Simulation summary

ZrTaMo2 (Fm-3m), on the lattice of ZrTaNb2 | PBEsol+DMFT | Sommerfeld coefficient γ 14.108 mJ/(mol K²)
HfCo2Sn (P4/mmm) | PBEsol+DMFT | Sommerfeld coefficient γ 21.348 mJ/(mol K²)
Ba2NiO6Sb (Fm-3m) | PBEsol+DMFT | Sommerfeld coefficient γ 11.44 mJ/(mol K²)
Fe (Fm-3m), (111) surface, 11.8 Å thick | PBEsol+DMFT | Sommerfeld coefficient γ 10.72 mJ/(mol K²)